Calculated properties

Task: estimate the r²SCAN result for NbAuAl intermetallic (space group P-6m2).
Answer: interband imaginary permittivity ε″ at 3 eV 10 and interband imaginary permittivity ε″ at 5 eV 13

Task: estimate the r²SCAN result for SrPt2InSn (space group P21/m).
Answer: interband imaginary permittivity ε″ at 0.5 eV 69, interband imaginary permittivity ε″ at 0.75 eV 55, interband imaginary permittivity ε″ at 1 eV 39, interband imaginary permittivity ε″ at 1.25 eV 29, interband imaginary permittivity ε″ at 1.5 eV 25 and interband imaginary permittivity ε″ at 2 eV 15

Task: estimate the r²SCAN result for samarium platinum germanide (SmPtGe) (space group Pnma).
Answer: interband imaginary permittivity ε″ at 0.5 eV 32, interband imaginary permittivity ε″ at 0.75 eV 25, interband imaginary permittivity ε″ at 1 eV 20, interband imaginary permittivity ε″ at 1.25 eV 19, interband imaginary permittivity ε″ at 1.5 eV 18 and interband imaginary permittivity ε″ at 2 eV 14

Task: estimate the r²SCAN result for YAg2In intermetallic (space group Fm-3m).
Answer: interband imaginary permittivity ε″ at 3 eV 10 and interband imaginary permittivity ε″ at 5 eV 7.6

Q: What does r²SCAN give for BaScIn intermetallic (space group P4/nmm)?
A: The interband imaginary permittivity ε″ at 0.5 eV is 20, the interband imaginary permittivity ε″ at 0.75 eV is 26, the interband imaginary permittivity ε″ at 1 eV is 24, the interband imaginary permittivity ε″ at 1.25 eV is 17, the interband imaginary permittivity ε″ at 1.5 eV is 21 and the interband imaginary permittivity ε″ at 2 eV is 14.

Q: What does r²SCAN give for Ca4IrZn intermetallic (space group C2/c)?
A: The interband imaginary permittivity ε″ at 3 eV is 4.8 and the interband imaginary permittivity ε″ at 5 eV is 3.8.

Task: estimate the r²SCAN result for LaGa4Al intermetallic (space group Cmcm).
Answer: interband imaginary permittivity ε″ at 0.5 eV 134, interband imaginary permittivity ε″ at 0.75 eV 81, interband imaginary permittivity ε″ at 1 eV 65, interband imaginary permittivity ε″ at 1.25 eV 52, interband imaginary permittivity ε″ at 1.5 eV 41 and interband imaginary permittivity ε″ at 2 eV 24

Q: What does r²SCAN give for niobium gallium silicide (Nb5GaSi2) (space group I4/mcm)?
A: The interband imaginary permittivity ε″ at 3 eV is 17 and the interband imaginary permittivity ε″ at 5 eV is 11.

Task: estimate the r²SCAN result for TaRh3Al2 intermetallic (space group P4/mmm).
Answer: interband imaginary permittivity ε″ at 3 eV 12 and interband imaginary permittivity ε″ at 5 eV 9.3

Task: estimate the r²SCAN result for TaPd5Pt2 intermetallic (space group Pbam).
Answer: interband imaginary permittivity ε″ at 3 eV 19 and interband imaginary permittivity ε″ at 5 eV 5.9

Q: What does r²SCAN give for Pt4Cu3Si (space group I4/mmm)?
A: The interband imaginary permittivity ε″ at 0.5 eV is 25, the interband imaginary permittivity ε″ at 0.75 eV is 21, the interband imaginary permittivity ε″ at 1 eV is 22, the interband imaginary permittivity ε″ at 1.25 eV is 22, the interband imaginary permittivity ε″ at 1.5 eV is 20 and the interband imaginary permittivity ε″ at 2 eV is 21.

Task: estimate the r²SCAN result for Sc2RhGa8 intermetallic (space group P4/mmm).
Answer: interband imaginary permittivity ε″ at 0.5 eV 47, interband imaginary permittivity ε″ at 0.75 eV 36, interband imaginary permittivity ε″ at 1 eV 35, interband imaginary permittivity ε″ at 1.25 eV 38, interband imaginary permittivity ε″ at 1.5 eV 32 and interband imaginary permittivity ε″ at 2 eV 32

Task: estimate the r²SCAN result for PtCu3Au2 (space group Cmmm).
Answer: interband imaginary permittivity ε″ at 0.5 eV 33, interband imaginary permittivity ε″ at 0.75 eV 25, interband imaginary permittivity ε″ at 1 eV 28, interband imaginary permittivity ε″ at 1.25 eV 25, interband imaginary permittivity ε″ at 1.5 eV 22 and interband imaginary permittivity ε″ at 2 eV 15

Task: estimate the r²SCAN result for Hf2Be2Tl intermetallic (space group Cmmm).
Answer: interband imaginary permittivity ε″ at 0.5 eV 34, interband imaginary permittivity ε″ at 0.75 eV 34, interband imaginary permittivity ε″ at 1 eV 27, interband imaginary permittivity ε″ at 1.25 eV 20, interband imaginary permittivity ε″ at 1.5 eV 21 and interband imaginary permittivity ε″ at 2 eV 17

Q: What does r²SCAN give for MgPt3Ga3 intermetallic (space group R-3)?
A: The interband imaginary permittivity ε″ at 0.5 eV is 53, the interband imaginary permittivity ε″ at 0.75 eV is 39, the interband imaginary permittivity ε″ at 1 eV is 32, the interband imaginary permittivity ε″ at 1.25 eV is 28, the interband imaginary permittivity ε″ at 1.5 eV is 26 and the interband imaginary permittivity ε″ at 2 eV is 26.

Task: estimate the r²SCAN result for Ta2Pd8Ga intermetallic (space group Immm).
Answer: interband imaginary permittivity ε″ at 3 eV 24 and interband imaginary permittivity ε″ at 5 eV 8.4

Task: estimate the r²SCAN result for Ba2Zn15Ga2 intermetallic (space group R-3m).
Answer: interband imaginary permittivity ε″ at 3 eV 13 and interband imaginary permittivity ε″ at 5 eV 3.4

Q: What does r²SCAN give for copper gold germanide (Cu5AuGe) (space group Cmmm)?
A: The interband imaginary permittivity ε″ at 0.5 eV is 57, the interband imaginary permittivity ε″ at 0.75 eV is 61, the interband imaginary permittivity ε″ at 1 eV is 36, the interband imaginary permittivity ε″ at 1.25 eV is 23, the interband imaginary permittivity ε″ at 1.5 eV is 19 and the interband imaginary permittivity ε″ at 2 eV is 13.

Task: estimate the r²SCAN result for Au2CuAl intermetallic (space group Cm).
Answer: interband imaginary permittivity ε″ at 3 eV 11 and interband imaginary permittivity ε″ at 5 eV 5.6

Q: What does r²SCAN give for Hf3Mn2Ga (space group P4/mmm)?
A: The interband imaginary permittivity ε″ at 3 eV is 25 and the interband imaginary permittivity ε″ at 5 eV is 11.

Task: estimate the r²SCAN result for praseodymium osmium phosphide (PrOs4P12) (space group Im-3).
Answer: interband imaginary permittivity ε″ at 0.5 eV 21, interband imaginary permittivity ε″ at 0.75 eV 9.6, interband imaginary permittivity ε″ at 1 eV 4.6, interband imaginary permittivity ε″ at 1.25 eV 4.3, interband imaginary permittivity ε″ at 1.5 eV 4.0 and interband imaginary permittivity ε″ at 2 eV 13

Q: What does r2SCAN+rVV10 give for Bi3Te2Se2 (space group C2/m)?
A: The interband imaginary permittivity ε″ at 0.5 eV is 22, the interband imaginary permittivity ε″ at 0.75 eV is 17, the interband imaginary permittivity ε″ at 1 eV is 7.0, the interband imaginary permittivity ε″ at 1.25 eV is 7.2, the interband imaginary permittivity ε″ at 1.5 eV is 6.4 and the interband imaginary permittivity ε″ at 2 eV is 23.

Task: estimate the r²SCAN result for Rh2Ir9Pt (space group P4/mmm).
Answer: interband imaginary permittivity ε″ at 3 eV 17 and interband imaginary permittivity ε″ at 5 eV 5.1

Q: What does r²SCAN give for TaNb6 intermetallic (space group I4/mmm)?
A: The interband imaginary permittivity ε″ at 0.5 eV is 17, the interband imaginary permittivity ε″ at 0.75 eV is 7.4, the interband imaginary permittivity ε″ at 1 eV is 7.8, the interband imaginary permittivity ε″ at 1.25 eV is 10, the interband imaginary permittivity ε″ at 1.5 eV is 12 and the interband imaginary permittivity ε″ at 2 eV is 15.

Q: What does r²SCAN give for Sr10Si10O (space group Immm)?
A: The interband imaginary permittivity ε″ at 0.5 eV is 16, the interband imaginary permittivity ε″ at 0.75 eV is 11, the interband imaginary permittivity ε″ at 1 eV is 7.3, the interband imaginary permittivity ε″ at 1.25 eV is 6.5, the interband imaginary permittivity ε″ at 1.5 eV is 8.1 and the interband imaginary permittivity ε″ at 2 eV is 11.

Task: estimate the r²SCAN result for Mg5Au3 intermetallic (space group I4/mcm).
Answer: interband imaginary permittivity ε″ at 3 eV 5.0 and interband imaginary permittivity ε″ at 5 eV 2.6

Q: What does r²SCAN give for zirconium aluminum boride (ZrAl2B6) (space group P6/mmm)?
A: The interband imaginary permittivity ε″ at 3 eV is 11 and the interband imaginary permittivity ε″ at 5 eV is 12.

Task: estimate the r²SCAN result for B2 ScCd (space group Pm-3m).
Answer: interband imaginary permittivity ε″ at 3 eV 8.2 and interband imaginary permittivity ε″ at 5 eV 7.4

Task: estimate the r²SCAN result for NbCoRuZn intermetallic (space group F-43m).
Answer: interband imaginary permittivity ε″ at 3 eV 33 and interband imaginary permittivity ε″ at 5 eV 8.7

Task: estimate the r²SCAN result for ErCu4Au intermetallic (space group F-43m).
Answer: interband imaginary permittivity ε″ at 0.5 eV 164, interband imaginary permittivity ε″ at 0.75 eV 54, interband imaginary permittivity ε″ at 1 eV 18, interband imaginary permittivity ε″ at 1.25 eV 7.7, interband imaginary permittivity ε″ at 1.5 eV 8.0 and interband imaginary permittivity ε″ at 2 eV 12

Task: estimate the r²SCAN result for Y4InSn3 (space group Pmm2).
Answer: interband imaginary permittivity ε″ at 0.5 eV 27, interband imaginary permittivity ε″ at 0.75 eV 27, interband imaginary permittivity ε″ at 1 eV 17, interband imaginary permittivity ε″ at 1.25 eV 13, interband imaginary permittivity ε″ at 1.5 eV 13 and interband imaginary permittivity ε″ at 2 eV 15

Task: estimate the r²SCAN result for Pt2AgIn4 intermetallic (space group R-3m).
Answer: interband imaginary permittivity ε″ at 3 eV 12 and interband imaginary permittivity ε″ at 5 eV 4.4